First-principles data

We ran hybrid DFT (HSE06) on tetragonal MnAg8 in I4/mmm, tetragonal (remark: not the ground state) and found that its volume of the conventional unit cell (Z = 2) is 318.2 Å³.